{"compound": "ZnFeNpO6", "space_group": "P-31c", "method": "r2SCAN+U shifted to the HSE06 gap", "computed absorption onset energy minus bandgap [eV]": 0.02, "direct absorption edge (α = 10 μm⁻¹) [eV]": 3.29, "direct absorption coefficient at 589 nm [per μm]": 0.00, "ideal solar conversion efficiency of a 0.5 micron thick PV cell without phonon-assisted absorption [%]": 11.1}
{"compound": "LiCuMg2O4", "space_group": "C2/c", "method": "r2SCAN shifted to the HSE06 gap", "computed absorption onset energy minus bandgap [eV]": 0.44, "direct absorption edge (α = 10 μm⁻¹) [eV]": 2.97, "direct absorption coefficient at 589 nm [per μm]": 0.12, "ideal solar conversion efficiency of a 0.5 micron thick PV cell without phonon-assisted absorption [%]": 13.9}
{"compound": "monoclinic CeCuS₂", "space_group": "P2₁/c", "method": "r2SCAN shifted to the HSE06 gap", "computed absorption onset energy minus bandgap [eV]": 0.01, "direct absorption edge (α = 10 μm⁻¹) [eV]": 2.28, "direct absorption coefficient at 589 nm [per μm]": 1.1, "ideal solar conversion efficiency of a 0.5 micron thick PV cell without phonon-assisted absorption [%]": 19.8}
{"compound": "orthorhombic LaAuS₂", "space_group": "Pnnm", "method": "r2SCAN+rVV10 shifted to the HSE06 gap", "computed absorption onset energy minus bandgap [eV]": 0.07, "direct absorption edge (α = 10 μm⁻¹) [eV]": 2.98, "direct absorption coefficient at 589 nm [per μm]": 0.00, "ideal solar conversion efficiency of a 0.5 micron thick PV cell without phonon-assisted absorption [%]": 14.5}
{"compound": "trigonal Sn₂MoO₆", "space_group": "P321", "method": "r2SCAN+U shifted to the HSE06 gap", "computed absorption onset energy minus bandgap [eV]": 0.34, "direct absorption edge (α = 10 μm⁻¹) [eV]": 3.43, "direct absorption coefficient at 589 nm [per μm]": 1.7, "ideal solar conversion efficiency of a 0.5 micron thick PV cell without phonon-assisted absorption [%]": 15.4}
{"compound": "tetragonal LiVCl₂F₄", "space_group": "I4/mmm", "method": "r2SCAN+rVV10 shifted to the HSE06 gap", "computed absorption onset energy minus bandgap [eV]": 0.00, "direct absorption edge (α = 10 μm⁻¹) [eV]": 2.34, "direct absorption coefficient at 589 nm [per μm]": 0.00, "ideal solar conversion efficiency of a 0.5 micron thick PV cell without phonon-assisted absorption [%]": 16.7}
{"compound": "orthorhombic Na₈As₂Po", "space_group": "Immm", "method": "r2SCAN shifted to the HSE06 gap+SOC", "computed absorption onset energy minus bandgap [eV]": 0.16, "direct absorption edge (α = 10 μm⁻¹) [eV]": 2.35, "direct absorption coefficient at 589 nm [per μm]": 8.0, "ideal solar conversion efficiency of a 0.5 micron thick PV cell without phonon-assisted absorption [%]": 20.1}
{"compound": "monoclinic K₂HgTeSe", "space_group": "P2₁/m", "method": "r2SCAN+rVV10 shifted to the HSE06 gap", "computed absorption onset energy minus bandgap [eV]": 0.12, "direct absorption edge (α = 10 μm⁻¹) [eV]": 2.28, "direct absorption coefficient at 589 nm [per μm]": 7.1, "ideal solar conversion efficiency of a 0.5 micron thick PV cell without phonon-assisted absorption [%]": 26.4}
{"compound": "TlI-type AgCl", "space_group": "Cmcm", "method": "r2SCAN shifted to the HSE06 gap", "computed absorption onset energy minus bandgap [eV]": 1.91, "direct absorption edge (α = 10 μm⁻¹) [eV]": 4.23, "direct absorption coefficient at 589 nm [per μm]": 0.00, "ideal solar conversion efficiency of a 0.5 micron thick PV cell without phonon-assisted absorption [%]": 0.2}
{"compound": "CrV(P2O7)2", "space_group": "P1", "method": "r2SCAN+U shifted to the HSE06 gap", "computed absorption onset energy minus bandgap [eV]": 0.19, "direct absorption edge (α = 10 μm⁻¹) [eV]": 2.08, "direct absorption coefficient at 589 nm [per μm]": 15, "ideal solar conversion efficiency of a 0.5 micron thick PV cell without phonon-assisted absorption [%]": 22.7}
{"compound": "monoclinic MgMn₂Fe₂(PO₄)₄", "space_group": "Pm", "method": "r2SCAN+U shifted to the HSE06 gap", "computed absorption onset energy minus bandgap [eV]": 0.65, "direct absorption edge (α = 10 μm⁻¹) [eV]": 3.38, "direct absorption coefficient at 589 nm [per μm]": 0.051, "ideal solar conversion efficiency of a 0.5 micron thick PV cell without phonon-assisted absorption [%]": 10.5}
{"compound": "triclinic SnVO(PO₄)", "space_group": "P1̄", "method": "r2SCAN+U shifted to the HSE06 gap", "computed absorption onset energy minus bandgap [eV]": 0.10, "direct absorption edge (α = 10 μm⁻¹) [eV]": 3.64, "direct absorption coefficient at 589 nm [per μm]": 0.00, "ideal solar conversion efficiency of a 0.5 micron thick PV cell without phonon-assisted absorption [%]": 12.5}
{"compound": "monoclinic Bi₃CuO₆", "space_group": "P2/m", "method": "r2SCAN shifted to the HSE06 gap", "computed absorption onset energy minus bandgap [eV]": 0.11, "direct absorption edge (α = 10 μm⁻¹) [eV]": 1.69, "direct absorption coefficient at 589 nm [per μm]": 13, "ideal solar conversion efficiency of a 0.5 micron thick PV cell without phonon-assisted absorption [%]": 27.9}
{"compound": "trigonal AlGeSe₃", "space_group": "P3̄1m", "method": "r2SCAN+rVV10 shifted to the HSE06 gap", "computed absorption onset energy minus bandgap [eV]": 0.46, "direct absorption edge (α = 10 μm⁻¹) [eV]": 2.82, "direct absorption coefficient at 589 nm [per μm]": 0.00, "ideal solar conversion efficiency of a 0.5 micron thick PV cell without phonon-assisted absorption [%]": 9.2}
{"compound": "monoclinic Ca₂MnNbO₆", "space_group": "P2₁/c", "method": "r2SCAN+U shifted to the HSE06 gap", "computed absorption onset energy minus bandgap [eV]": 0.62, "direct absorption edge (α = 10 μm⁻¹) [eV]": 3.06, "direct absorption coefficient at 589 nm [per μm]": 0.00, "ideal solar conversion efficiency of a 0.5 micron thick PV cell without phonon-assisted absorption [%]": 10.1}
{"compound": "monoclinic CaAg₂AlF₈", "space_group": "P2/m", "method": "r2SCAN shifted to the HSE06 gap", "computed absorption onset energy minus bandgap [eV]": 0.06, "direct absorption edge (α = 10 μm⁻¹) [eV]": 1.01, "direct absorption coefficient at 589 nm [per μm]": 0.40, "ideal solar conversion efficiency of a 0.5 micron thick PV cell without phonon-assisted absorption [%]": 16.8}